Computed values

Within r2SCAN, K6SrBi [P4/nmm] (remark: the magnetic order is undecided) is found to have a maximum on-site magnetic moment of 0.04 μB, a magnetization of 0.01 T and a magnitude of the spin polarization at the Fermi level of 7 %.
Mn2Co3Ga [Cmmm] was studied in r2SCAN, where its maximum on-site magnetic moment equals 3.30 μB, its magnetization equals 0.00 T, its magnitude of the spin polarization at the Fermi level equals 0.00 % and its magnetic energy difference ΔE = E_other − EFM (lowest-energy other order) equals -9 meV per magnetic atom.
TaNiB [P-3m1] was studied in r2SCAN, where its maximum on-site magnetic moment equals 0.47 μB, its magnetization equals 0.00 T, its magnitude of the spin polarization at the Fermi level equals 0.00 % and its magnetic energy difference ΔE = E_other − EFM (lowest-energy other order) equals -4 meV per magnetic atom.
Within r2SCAN, thallium(I) metavanadate [Pm-3m] is found to have a maximum on-site magnetic moment of 0.47 μB, a magnetization of 0.09 T, a magnitude of the spin polarization at the Fermi level of 11 % and a magnetic energy difference ΔE = E_other − EFM (lowest-energy other order) of 5 meV per magnetic atom.
Pd2VGe [P6_3/mmc] was studied in r2SCAN, where its maximum on-site magnetic moment equals 2.28 μB, its magnetization equals 0.00 T, its magnitude of the spin polarization at the Fermi level equals 0.00 % and its magnetic energy difference ΔE = E_other − EFM (lowest-energy other order) equals -101 meV per magnetic atom.
Ni2CrS4 [Imma] was studied in r2SCAN, where its maximum on-site magnetic moment equals 2.56 μB, its magnetization equals 0.22 T and its magnitude of the spin polarization at the Fermi level equals 69 %.
YBiCo2Se5 [Cmcm] was studied in r2SCAN+rVV10, where its maximum on-site magnetic moment equals 2.38 μB, its magnetization equals 0.00 T and its magnetic energy difference ΔE = E_other − EFM (lowest-energy other order) equals -54 meV per magnetic atom.
LiLa2FeO6 [R-3] was studied in HSE06, where its maximum on-site magnetic moment equals 2.61 μB, its magnetization equals 0.00 T and its magnetic energy difference ΔE = E_other − EFM (lowest-energy other order) equals -9 meV per magnetic atom.
Within r2SCAN, MnFeHfN3 [Cm] is found to have a maximum on-site magnetic moment of 3.62 μB and a magnetization of 0.00 T.
Within r2SCAN+U, CoTiTa2O8 [C2/m] is found to have a maximum on-site magnetic moment of 2.62 μB, a magnetization of 0.00 T and a magnetic energy difference ΔE = E_other − EFM (lowest-energy other order) of -4 meV per magnetic atom.
PbIrO4 [P1] was studied in r2SCAN (remark: the magnetic order is undecided), where its maximum on-site magnetic moment equals 0.62 μB, its magnetization equals 0.22 T and its magnitude of the spin polarization at the Fermi level equals 33 %.
Y2Mn2CoGa [C2/m] was studied in r2SCAN, where its maximum on-site magnetic moment equals 3.59 μB, its magnetization equals 0.75 T, its magnitude of the spin polarization at the Fermi level equals 18 % and its magnetic energy difference ΔE = E_other − EFM (lowest-energy other order) equals 8 meV per magnetic atom.
Ti16O31 [Cm] was studied in r2SCAN+U, where its maximum on-site magnetic moment equals 0.56 μB, its magnetization equals 0.00 T and its magnetic energy difference ΔE = E_other − EFM (lowest-energy other order) equals -1 meV per magnetic atom.
Within r2SCAN+rVV10, La6FeTl2 [P-62m] is found to have a maximum on-site magnetic moment of 2.64 μB, a magnetization of 0.00 T, a magnitude of the spin polarization at the Fermi level of 0.00 % and a magnetic energy difference ΔE = E_other − EFM (lowest-energy other order) of -234 meV per magnetic atom.
MnFeGe2 [Amm2] was studied in r2SCAN (remark: the magnetic order is undecided), where its maximum on-site magnetic moment equals 3.48 μB, its magnetization equals 0.98 T, its magnitude of the spin polarization at the Fermi level equals 17 % and its magnetic energy difference ΔE = E_other − EFM (lowest-energy other order) equals 0.0 meV per magnetic atom.
tungsten(IV) oxide [P4_2/mnm] was studied in r2SCAN+U, where its maximum on-site magnetic moment equals 1.01 μB, its magnetization equals 0.67 T, its magnitude of the spin polarization at the Fermi level equals 100 % and its magnetic energy difference ΔE = E_other − EFM (lowest-energy other order) equals 19 meV per magnetic atom.